We ran PBE0 on a defect pair of a S-on-N substitution and a Ti-on-Al substitution in AlN (aluminum nitride) and found that its E_b ((S_N-Ti_Al) (q = +2) formed from S_N (q = +1) + Ti_Al (q = +1), positive = bound) is -0.50 eV, its E_b ((S_N-Ti_Al) (q = +1) formed from S_N (q = +1) + Ti_Al (q = 0), positive = bound) is 0.50 eV and its E_b ((S_N-Ti_Al) (q = 0) formed from S_N (q = +1) + Ti_Al (q = -1), positive = bound) is 1.43 eV.

When GdCrB4 in Pbam is calculated with r2SCAN+rVV10, the modulus of rigidity is 210 GPa and the Young modulus is 468 GPa.

When Ba5Pu2O12 in P-1 is calculated with r2SCAN+U, the hull distance is 87 meV atom⁻¹ and the ρ is 6.24 g/cc.

We ran DFT (r2SCAN) on MnCoP2 in Pmn21 and found that its ρ is 6.26 g/cc, its atomisation energy per atom is 4.20 eV/atom and its electronic density of states at the Fermi level N(E_F) is 0.616 per eV per atom.

We ran DFT (r2SCAN) on Mg5Ga in Cmmm and found that its Re ε_r at 633 nm wavelength is -32 and its ε_2 at 633 nm is 16.

We ran r2SCAN+rVV10 on a chemically disordered alloy of SnSe0.1S0.9 in Pnma and found that its mixing enthalpy is 1.7 meV atom⁻¹, its regular solution parameter Ω is 0.038 eV per shared site, its ρ is 5.19 g/cc and its relative volume of mixing ΔV_mix/V_Vegard is 0.2 %.

We ran MACE-MPA-0 (machine-learned potential) on Co12Ag3Pd in P-6m2 (remark: without LO-TO splitting) and found that its highest phonon wavenumber at q = 0 (without LO–TO splitting) is 286 cm-1.

When the (001) surface of YNiAl3 in Pnma (21.1 Å film) is calculated with DFT (r2SCAN), the surface energy per unit area is 1.8 J/m^2.

We ran r2SCAN+rVV10 on amorphous gallium-tellurium-sulfur (22 at.% Ga, 53 at.% Te and 25 at.% S) (remark: a learned potential made the glass; the alloy has partly unmixed) and found that its specific heat capacity in the harmonic approximation at 100 K is 0.191 J/(g K), its specific heat capacity in the harmonic approximation at 150 K is 0.225 J/(g K), its specific heat capacity in the harmonic approximation at 200 K is 0.243 J/(g K), its specific heat capacity in the harmonic approximation at 250 K is 0.253 J/(g K), its specific heat capacity in the harmonic approximation at 300 K is 0.259 J/(g K) and its specific heat capacity in the harmonic approximation at 400 K is 0.265 J/(g K).

When NaLiCo2O4 in R-3m (1 + 1 superlattice) is calculated with DFT (r2SCAN) (remark: doubtful: two programs disagree under PBEsol), the c-axis lattice thermal conductivity at 300 K is 7.107 W/(m·K).

When YFeRu in Imma is calculated with DFT (r2SCAN), the product of resistivity and electron mean free path along the least favourable axis is 16.2 ×10⁻¹⁶ Ω m² and the transport spin polarization is -20 %.

We ran r2SCAN+rVV10 on amorphous C:H (81 at.% C and 19 at.% H, mass density 3.217 g cm⁻³) (remark: a learned potential made the glass) and found that its Young modulus is 814.254 GPa, its average CN is 3.844, its average distance between bonded atoms is 1.501 Å, its energy of formation ΔE_f is 0.507 eV/atom and its scalar pressure is 40.462 GPa.

We ran DFT (PBEsol) on ordered La2Se1.5S0.5Po in Cm and found that its reciprocal of the direction-averaged inverse hole effective mass is 0.396 m_e, its Hill-averaged shear modulus G_H is 19.74 GPa, its VRH-averaged elastic modulus E is 52.52 GPa, its maximum zone-centre vibrational frequency of the computational cell is 232.0 cm-1, its La2S2Po–La2Se2Po mixing energy (P-3m1 endmembers as reference) is 5.897 meV atom⁻¹ and its VRH Poisson's ratio is 0.330.

We ran r2SCAN+rVV10 on bismite (bismuth oxide) and found that its κ_L along the highest-κ direction at 300 K (r2SCAN, BTE) is 2.55 W/(m·K).

When Cs4PbGe3Cl12 in Im-3m is calculated with r2SCAN+rVV10, the average QTAIM atomic volume of Cs is 38.9 Å³, the average QTAIM atomic volume of Pb is 21.9 Å³, the average QTAIM atomic volume of Ge is 15.7 Å³ and the average QTAIM atomic volume of Cl is 31.9 Å³.

We ran r2SCAN+rVV10 on P4/mmm FePt(100) on I4/mmm Bi2O2Se(101) and found that its minimum atom–atom distance between film and substrate is 1.94 Å.